Calculated properties

With r2SCAN+rVV10, we obtain for tetragonal Ba₆Hf₅S₁₆ [I4/mmm] an E_form of -2.17 eV/atom. With DFT (r2SCAN), we obtain for half-Heusler BiDyNi an average self-force constant of Dy of 132 N/m, an average self-force constant of Ni of 84 N/m and an average self-force constant of Bi of 138 N/m.